DFT results

| formula | space group | case | theory | remark | result |
|---|---|---|---|---|---|
| LaLuNi4Ga2 | P-6m2 | - | DFT (PBEsol) | - | ρ$_{calc}$ 8.743 g cm⁻³; nearest-neighbor distance averaged over all atoms 2.513 Å; lattice parameter along the a axis 4.110 Å; unit-cell parameter c 8.932 Å; average distance from the Lu site to its 14 nearest neighbors 2.943 Å |
| TlAgF4 | C2/c | - | DFT (r2SCAN) | - | ρ$_{calc}$ 7.42 g cm⁻³; energy above the convex hull of competing phases 22 meV/atom; cohesive energy per atom 3.14 eV/atom |
| Pd$_7$MoSe$_{16}$ | R$\bar{3}$ | - | r2SCAN+rVV10 | - | ρ$_{calc}$ 7.39 g cm⁻³; energy above the convex hull of competing phases 71 meV/atom; cohesive energy per atom 3.65 eV/atom; total DOS at the Fermi energy 0.45 per eV per atom |
| MnAu4Zn | C2/m | - | DFT (r2SCAN) | - | ρ$_{calc}$ 15.2 g cm⁻³ |
| Hg$_2$GeTe$_4$ | I$\bar{4}$ | - | DFT (r2SCAN) | - | ρ$_{calc}$ 6.95 g cm⁻³; energy above the convex hull of competing phases -11 meV/atom; cohesive energy per atom 2.13 eV/atom |
| LaCu$_5$Si | C2/m | - | DFT (r2SCAN) | - | ρ$_{calc}$ 7.42 g cm⁻³; energy above the convex hull of competing phases 58 meV/atom; cohesive energy per atom 4.25 eV/atom; total DOS at the Fermi energy 0.44 per eV per atom |
| Na$_{11}$CuC$_{12}$O$_{12}$N$_{12}$ | C2 | - | DFT (r2SCAN) | - | ρ$_{calc}$ 2.68 g cm⁻³; energy above the convex hull of competing phases 27 meV/atom; cohesive energy per atom 5.18 eV/atom |
| MnPdAl2 | P4/mmm | - | DFT (r2SCAN) | - | ρ$_{calc}$ 6.32 g cm⁻³ |
| Gd$_4$Te$_7$ | P$\bar{4}$2m | - | DFT (r2SCAN) | - | ρ$_{calc}$ 7.42 g cm⁻³; energy above the convex hull of competing phases 28 meV/atom; cohesive energy per atom 4.39 eV/atom; total DOS at the Fermi energy 0.13 per eV per atom |
| Sc$_{16}$GaGe$_7$Se$_{32}$ | P$\bar{4}$3m | - | DFT (PBEsol) | - | ρ$_{calc}$ 4.57 g cm⁻³; energy above the convex hull of competing phases 78 meV/atom; total DOS at the Fermi energy 0.12 per eV per atom |
| Na$_2$LiNi$_3$O$_6$ | P$\bar{1}$ | - | r2SCAN+U | - | ρ$_{calc}$ 4.78 g cm⁻³; energy above the convex hull of competing phases 20 meV/atom |
| lanthanum lutetium oxide | P2/c | periodic 2/2 multilayer | hybrid DFT (HSE06) | - | ρ$_{calc}$ 8.277 g cm⁻³; nearest-neighbor distance averaged over all atoms 2.247 Å; lattice parameter along the a axis 5.924 Å; lattice parameter b 7.432 Å; unit-cell parameter c 6.599 Å; β (conventional cell) 91.85 degrees |
| Sr$_3$Nb$_2$O$_8$ | R$\bar{3}$m | - | DFT (r2SCAN) | elastically unstable | ρ$_{calc}$ 4.70 g cm⁻³ |
| Ba$_2$FeNi$_2$N$_2$ | Cmce | - | DFT (r2SCAN) | - | ρ$_{calc}$ 5.67 g cm⁻³ |
| La$_6$Ti$_2$O$_5$S$_8$ | P2$_1$/m | - | DFT (r2SCAN) | - | ρ$_{calc}$ 5.02 g cm⁻³ |
| O3-NaScO$_2$ | - | - | DFT (r2SCAN) | - | ρ$_{calc}$ 3.58 g cm⁻³; energy above the convex hull of competing phases -196 meV/atom; cohesive energy per atom 5.81 eV/atom |